Simulation summary

HfZrNi2Si2Ge2 (Pm), 2 + 2 superlattice / r²SCAN / electronic density of states near the Fermi level (within about 0.4 eV) 0.589 states/eV per atom
ZnAuPd$_{2}$ (P4/mmm) / r²SCAN / electronic density of states near the Fermi level (within about 0.4 eV) 0.246 states/eV per atom